DFT results

crystal  symmetry  system  theory  result
R-3m Sb2Te3(0001) on I41/a CaZnF4(001)  -  -  r2SCAN+rVV10  work of separation 0.263 J/m²; shortest distance across 3.15 Å; interface dipole -0.0842 eV
1T-PdSe2  P-3m1  sheet, 4 layers  r2SCAN+D3(BJ)  cleavage energy 0.70 J/m²